Calculated properties

[HSE06@PBE] famatinite-type Ga₃AlAs₄: calculated smallest direct gap = 1.588 eV; vs measured: Ga0.75Al0.25As (alloy, F-43m): band gap 1.81 eV (film, 300 K, direct, reflectivity)
[SevenNet-0 (machine-learned potential)] sinoite (Si₂N₂O), neutral N vacancy (VN), 30-atom supercell, elemental reference states: defect formation energy = 5.2 eV